DFT results

Task: estimate the HSE06 hybrid DFT result for Cu3Se2 (R32) (+2.4% biaxial strain in the (0001) plane).
Answer: electronic density of states near the Fermi level (within about 0.2 eV) 0.518 states/eV per atom